Calculated properties

* Sc2TiNi3 (space group Immm, #71): r2SCAN E_hull 0.0 meV per atom, atomization energy per atom 4.91 eV/atom, density of states at the Fermi level 0.54 per eV per atom, unenhanced Sommerfeld coefficient γ 7.68 mJ/(mol K²), ρ 5.71 g/cm³
* Y2CuGe3 (space group Fmmm): r2SCAN E_hull 17 meV per atom, atomization energy per atom 4.70 eV/atom, density of states at the Fermi level 0.26 per eV per atom, unenhanced Sommerfeld coefficient γ 3.72 mJ/(mol K²), ρ 6.41 g/cm³
* AcNiZn (space group P-6m2, #187): r2SCAN E_hull 32 meV per atom, atomization energy per atom 3.50 eV/atom, density of states at the Fermi level 0.58 per eV per atom, unenhanced Sommerfeld coefficient γ 4.11 mJ/(mol K²), ρ 8.57 g/cm³, formation energy with SOC -0.300 eV/atom
* Hf4MnSb2 (space group I4/mcm): r2SCAN E_hull 13 meV per atom, atomization energy per atom 5.29 eV/atom, density of states at the Fermi level 0.54 per eV per atom, unenhanced Sommerfeld coefficient γ 8.96 mJ/(mol K²), ρ 10.84 g/cm³, formation energy with SOC -0.471 eV/atom
* Y5ZrAg4 (space group P4/mmm, #123): r2SCAN E_hull 39 meV per atom, atomization energy per atom 4.00 eV/atom, density of states at the Fermi level 0.71 per eV per atom, unenhanced Sommerfeld coefficient γ 16.7 mJ/(mol K²), ρ 6.51 g/cm³
* LiTbGe (space group P-62m, #189): r2SCAN E_hull 0.0 meV per atom, density of states at the Fermi level 0.04 per eV per atom, unenhanced Sommerfeld coefficient γ 0.27 mJ/(mol K²), ρ 6.43 g/cm³
* Cr2MnAl (space group Immm): r2SCAN E_hull 45 meV per atom, atomization energy per atom 3.57 eV/atom, density of states at the Fermi level 0.67 per eV per atom, unenhanced Sommerfeld coefficient γ 6.36 mJ/(mol K²), ρ 5.55 g/cm³
* B2 LuIr (space group Pm-3m, #221): r2SCAN E_hull 0.0 meV per atom, atomization energy per atom 6.74 eV/atom, density of states at the Fermi level 0.31 per eV per atom, unenhanced Sommerfeld coefficient γ 1.46 mJ/(mol K²), ρ 16.43 g/cm³, formation energy with SOC -1.007 eV/atom [measured: formation enthalpy = -171 kJ/mol (298 K, high temperature calorimetry)]
* SmScHgTl (space group F-43m, #216): r2SCAN E_hull 38 meV per atom, density of states at the Fermi level 0.55 per eV per atom, unenhanced Sommerfeld coefficient γ 5.20 mJ/(mol K²), ρ 9.98 g/cm³, net moment of the non-4f electrons 0.90 μB per formula unit, formation energy with SOC -0.507 eV/atom
* CuMgRhO4 (space group Imma): r2SCAN+U E_hull 71 meV per atom, density of states at the Fermi level 0.26 per eV per atom, unenhanced Sommerfeld coefficient γ 4.34 mJ/(mol K²), ρ 5.50 g/cm³
* ZrTiGe2Te2 (space group P4mm, #99): r2SCAN+rVV10 E_hull 9 meV per atom, atomization energy per atom 4.78 eV/atom, density of states at the Fermi level 0.22 per eV per atom, unenhanced Sommerfeld coefficient γ 3.12 mJ/(mol K²), ρ 6.83 g/cm³, formation energy with SOC -0.770 eV/atom
* AgSnNb2S4 (space group P-3m1, #164): r2SCAN E_hull 21 meV per atom, atomization energy per atom 4.82 eV/atom, density of states at the Fermi level 0.22 per eV per atom, unenhanced Sommerfeld coefficient γ 4.16 mJ/(mol K²), ρ 5.57 g/cm³, formation energy with SOC -0.962 eV/atom
* NiMn2O6 (space group P-31m, #162): r2SCAN E_hull 111 meV per atom, atomization energy per atom 4.66 eV/atom, density of states at the Fermi level 0.51 per eV per atom, unenhanced Sommerfeld coefficient γ 10.89 mJ/(mol K²), ρ 5.31 g/cm³
* BaAg3Al2 (space group Cmcm, #63): r2SCAN E_hull 0.0 meV per atom, atomization energy per atom 3.26 eV/atom, density of states at the Fermi level 0.45 per eV per atom, unenhanced Sommerfeld coefficient γ 6.30 mJ/(mol K²), ρ 6.36 g/cm³
* La2Pd2Cu (space group Immm): r2SCAN E_hull 68 meV per atom, atomization energy per atom 4.61 eV/atom, density of states at the Fermi level 0.75 per eV per atom, unenhanced Sommerfeld coefficient γ 8.85 mJ/(mol K²), ρ 8.26 g/cm³
* NaLi4F6 (space group Cmcm, #63): r2SCAN E_hull 72 meV per atom, atomization energy per atom 3.93 eV/atom, density of states at the Fermi level 0.46 per eV per atom, unenhanced Sommerfeld coefficient γ 12.0 mJ/(mol K²), ρ 2.72 g/cm³